Calculated properties

We ran r2SCAN+U on CoF$_{4}$Fr [P-1, triclinic] and found that its electron occupation of the 3d subshell per cobalt atom is 6.6, its occupied Co 3d band centre relative to the VBM is -4.32 eV, its electron occupation of the 2p subshell per fluorine atom is 5.7 and its occupied F 2p band centre relative to the VBM is -2.18 eV.
When MnO$_{4}$Rb$_{3}$ [I-42m, tetragonal] (pressure: 0.5 GPa) is calculated with hybrid DFT (HSE06), the relative volume change is -1.519 %.